Calculated properties

EuTl₂ (space group P6₃/mmc) | DFT-r2SCAN | average Bader volume of Eu: 23.5 Å^3 | average Bader volume of Tl: 33.4 Å^3
Ti₄C₂AsS (space group P-6m2) | DFT-r2SCAN | average Bader volume of Ti: 8.8 Å^3 | average Bader volume of C: 13.7 Å^3 | average Bader volume of As: 21.1 Å^3 | average Bader volume of S: 19.1 Å^3
WMnRuGa (space group F-43m) | DFT-r2SCAN | average Bader volume of W: 14.5 Å^3 | average Bader volume of Mn: 11.3 Å^3 | average Bader volume of Ru: 16.2 Å^3 | average Bader volume of Ga: 11.5 Å^3
PdPt₂Ag₆ (space group C2/m) | DFT-r2SCAN | average Bader volume of Pd: 17.3 Å^3 | average Bader volume of Pt: 18.4 Å^3 | average Bader volume of Ag: 15.9 Å^3
Sr₃MnN₄ (space group P1) | DFT-r2SCAN | average Bader volume of Sr: 17.9 Å^3 | average Bader volume of Mn: 8.1 Å^3 | average Bader volume of N: 17.5 Å^3
Y₄ZrRh₃ (space group I4/mcm) | DFT-r2SCAN | average Bader volume of Y: 16.8 Å^3 | average Bader volume of Zr: 17.9 Å^3 | average Bader volume of Rh: 31.4 Å^3
CaPtGe (space group Pnma) | DFT-r2SCAN | average Bader volume of Ca: 12.9 Å^3 | average Bader volume of Pt: 26.9 Å^3 | average Bader volume of Ge: 19.0 Å^3
TaWFe₄ (space group F-43m) | DFT-r2SCAN | average Bader volume of Ta: 14.2 Å^3 | average Bader volume of W: 17.6 Å^3 | average Bader volume of Fe: 11.8 Å^3
Sr₂MgZn₃Ga₄ (space group P-4m2) | DFT-r2SCAN | average Bader volume of Sr: 19.5 Å^3 | average Bader volume of Mg: 7.4 Å^3 | average Bader volume of Zn: 20.6 Å^3 | average Bader volume of Ga: 25.5 Å^3
Ir₃Ga₄ (space group R-3m) | DFT-r2SCAN | average Bader volume of Ir: 19.4 Å^3 | average Bader volume of Ga: 11.8 Å^3
Cu₂NiSnSe₄ (space group C2) | DFT-r2SCAN | average Bader volume of Cu: 14.9 Å^3 | average Bader volume of Ni: 14.6 Å^3 | average Bader volume of Sn: 22.0 Å^3 | average Bader volume of Se: 27.9 Å^3
Zn(OH)F (space group Pnma) | DFT-r2SCAN | average Bader volume of Zn: 8.9 Å^3 | average Bader volume of O: 13.6 Å^3 | average Bader volume of H: 1.9 Å^3 | average Bader volume of F: 13.0 Å^3
C₅H₁₂ClGaO (space group P2₁/c) | r²SCAN+rVV10 | average Bader volume of Ga: 11.2 Å^3 | average Bader volume of H: 7.2 Å^3 | average Bader volume of C: 9.7 Å^3 | average Bader volume of O: 12.9 Å^3 | average Bader volume of Cl: 34.2 Å^3
SrPd₃Zn₂ (space group P6/mmm) | DFT-r2SCAN | average Bader volume of Sr: 18.8 Å^3 | average Bader volume of Pd: 21.0 Å^3 | average Bader volume of Zn: 13.8 Å^3
C₁₈H₁₄Cl₂N₂Pt (space group C2/c) | r²SCAN+rVV10 | average Bader volume of N: 11.3 Å^3 | average Bader volume of H: 6.1 Å^3 | average Bader volume of Pt: 20.9 Å^3 | average Bader volume of C: 10.8 Å^3 | average Bader volume of Cl: 30.6 Å^3
SiO2 (space group Ia-3d) | DFT-r2SCAN | average Bader volume of Si: 2.7 Å^3 | average Bader volume of O: 18.8 Å^3
CaLaNpO₆ (space group P-31c) | DFT-r2SCAN | average Bader volume of Ca: 11.9 Å^3 | average Bader volume of La: 19.9 Å^3 | average Bader volume of Np: 13.2 Å^3 | average Bader volume of O: 16.0 Å^3
Y₅AuGa₄ (space group P4/mmm) | DFT-r2SCAN | average Bader volume of Y: 16.9 Å^3 | average Bader volume of Au: 30.6 Å^3 | average Bader volume of Ga: 28.2 Å^3
Ba₂MgAu₃Zn₄ (space group P-4m2) | DFT-r2SCAN | average Bader volume of Ba: 26.4 Å^3 | average Bader volume of Mg: 9.0 Å^3 | average Bader volume of Au: 29.7 Å^3 | average Bader volume of Zn: 19.8 Å^3
Hg₃TeS₂ (space group Cc) | r²SCAN+rVV10 | average Bader volume of Hg: 26.6 Å^3 | average Bader volume of Te: 37.5 Å^3 | average Bader volume of S: 26.4 Å^3
CrIr5P (space group P4/mmm) | DFT-r2SCAN | average Bader volume of Cr: 8.8 Å^3 | average Bader volume of Ir: 15.8 Å^3 | average Bader volume of P: 10.4 Å^3
Ti₄CuZnN₂ (space group P-6m2) | DFT-r2SCAN | average Bader volume of Ti: 9.9 Å^3 | average Bader volume of Cu: 19.3 Å^3 | average Bader volume of Zn: 20.3 Å^3 | average Bader volume of N: 11.1 Å^3
BS₂ (space group P2₁/c) | r²SCAN+rVV10 | average Bader volume of B: 4.3 Å^3 | average Bader volume of S: 28.4 Å^3
calcite-type AlBO3 (space group R-3c) | DFT-r2SCAN | average Bader volume of Al: 3.3 Å^3 | average Bader volume of B: 1.4 Å^3 | average Bader volume of O: 11.7 Å^3
CdSbSe2Cl (space group C2/m) | r²SCAN+rVV10 | average Bader volume of Cd: 17.2 Å^3 | average Bader volume of Sb: 24.3 Å^3 | average Bader volume of Se: 29.0 Å^3 | average Bader volume of Cl: 31.4 Å^3
Pd₁₄AuSn (space group Amm2) | DFT-r2SCAN | average Bader volume of Pd: 15.3 Å^3 | average Bader volume of Au: 17.3 Å^3 | average Bader volume of Sn: 14.7 Å^3
AgSn₅Te₆ (space group C2/m) | r²SCAN+rVV10 | average Bader volume of Ag: 21.6 Å^3 | average Bader volume of Sn: 24.9 Å^3 | average Bader volume of Te: 35.9 Å^3
YBi2SbO8 (space group Cmmm) | DFT-r2SCAN | average Bader volume of Y: 13.0 Å^3 | average Bader volume of Bi: 15.3 Å^3 | average Bader volume of Sb: 9.4 Å^3 | average Bader volume of O: 14.8 Å^3
AgAu6Zn2 (space group C2/m) | DFT-r2SCAN | average Bader volume of Ag: 15.7 Å^3 | average Bader volume of Au: 18.7 Å^3 | average Bader volume of Zn: 11.7 Å^3
W₃Mo₄Cr (space group P4/mmm) | DFT-r2SCAN | average Bader volume of W: 16.4 Å^3 | average Bader volume of Mo: 15.3 Å^3 | average Bader volume of Cr: 11.9 Å^3
DyCdInCl₆ (space group P-31c) | r²SCAN+rVV10 | average Bader volume of Dy: 15.2 Å^3 | average Bader volume of Cd: 15.9 Å^3 | average Bader volume of In: 31.2 Å^3 | average Bader volume of Cl: 33.5 Å^3
Y4AsPS2 (space group P2/m) | DFT-r2SCAN | average Bader volume of Y: 15.3 Å^3 | average Bader volume of As: 31.8 Å^3 | average Bader volume of P: 30.3 Å^3 | average Bader volume of S: 28.4 Å^3